- LuMoO3 (Pnma): DFT (r2SCAN) net magnetic moment 0.00 μB per formula unit
- B2HfIr5Mg2 (P4/mbm): DFT (PBEsol) magnetic moment per formula unit 0.00 μB
- TlCuMnCl5 (C2/c): r2SCAN+U+rVV10 net magnetic moment 4.0 μB/formula unit
- Al2MnNi3 (P4/mmm): DFT (r2SCAN) (remark: other calculations of this phase find no net moment) net magnetic moment per f.u. 4.59 μB
- CsLaZnTe3 (Cmcm): hybrid DFT (HSE06) net magnetic moment per f.u. 0.00 μB
- FeNi4Pd3 (I4/mmm): DFT (PBEsol) (remark: another spin order may be lower) net moment per formula unit 6.45 μB
- CrCuSe4Zr (P4_122): DFT (r2SCAN) net moment per formula unit 0.00 μB
- BiNaO6Ru2 (R3): RPBE (remark: another spin order may be lower) net magnetic moment 3.94 μB per formula unit
- AlCr4Ga (Cmmm): DFT (r2SCAN) magnetic moment 0.00 μB/formula unit
- CeClSe (P4/nmm): DFT (r2SCAN) (remark: another spin order may be lower) net magnetic moment per f.u. 1.00 μB
- BaSn2 (P-3m1): r2SCAN+rVV10 total spin moment per formula unit 0.00 μB
- Hf4Lu2O11 (C2/m): DFT (r2SCAN) net magnetic moment per f.u. 0.00 μB
- Cr2As (P4/nmm): DFT (PBEsol) (remark: doubtful) net magnetic moment 0.00 μB/formula unit
- Eu2Zn3In (Cm): DFT (r2SCAN) (remark: another spin order may be lower) magnetic moment 14.38 μB/formula unit
- C15 LaMg2 (Fd-3m): DFT (r2SCAN) total spin moment 0.00 μB per formula unit
- TbZrS2 (R-3m): DFT (r2SCAN) (remark: 4f moments left out) magnetic moment 0.00 μB/formula unit
- CrRuTaZr (P4mm): AM05+SOC (remark: another spin order may be lower) magnetic moment 0.51 μB per formula unit
- AuCdZr (Pnma): DFT (r2SCAN) (remark: the magnetic order is undecided) net moment per formula unit 0.00 μB
- CInTi (P2_1/m): DFT (r2SCAN) magnetic moment 0.00 μB/formula unit
- LaUAs2 (P4/mmm): MGGAC (remark: another spin order may be lower) total magnetic moment 2.64 μB/formula unit
- Ru3Ir2Co2 (R-3m): r2SCAN+rVV10 (remark: another spin order may be lower) total spin moment 4.23 μB per formula unit
- H11Mg2Ta7 (C2): DFT (r2SCAN) magnetic moment per formula unit 0.00 μB
- Cu3NaS2 (P-3m1): r2SCAN+rVV10 total spin moment 0.00 μB/formula unit
- CaFeO3 (P21/c): hybrid DFT (HSE06) total spin moment per formula unit 4.0 μB
- Cu2ZrO3 (P1): DFT (r2SCAN) total magnetic moment 0.00 μB/formula unit
- Fe2Co3Pd2 (C2/m): HSE12s (remark: another spin order may be lower) total spin moment 13.2 μB/formula unit
- CuRh2Ti (Fm-3m): r2SCAN+rVV10 total magnetic moment per formula unit 0.00 μB
- F7K3Ti (R-3m): DFT (r2SCAN) total magnetic moment 0.00 μB per formula unit
- IrO6Sr4 (R-3c): r2SCAN+rVV10 (remark: the magnetic order is undecided) total spin moment 1.00 μB per formula unit
- K2Te5 (C2/m): DFT (r2SCAN) total spin moment per formula unit 0.00 μB
- GeMoO4 (I4_1md): DFT (r2SCAN) magnetic moment 2.00 μB per formula unit
- Co3Zr (Pm-3m): DFT (r2SCAN) (remark: another spin order may be lower) magnetic moment 2.70 μB per formula unit